Calculated properties

DFT (PBEsol) predicts that BeCdSe2 (Pmc21) has a lowest optical-branch frequency at the BZ center (negative for an imaginary mode) of 41.97 cm-1, a mean clamped-ion dielectric constant of 6.918, a direction-averaged lattice contribution to the thermal conductivity at 300 K of 8.893 W/(m K), a Tr(κL)/3 at 300 K with zero isotopic mass variance of 9.227 W/(m K) and a long-wavelength refractive index n∞ averaged over polarisation directions of 2.630. DFT (PBEsol) predicts that trigonal NaCaLaBr₆ (P3) has a lowest optical-branch frequency at the BZ center (negative for an imaginary mode) of 46.74 cm-1, a mean clamped-ion dielectric constant of 4.283, a long-wavelength refractive index n∞ averaged over polarisation directions of 2.070 and a double refraction (ne − no) of 0.046.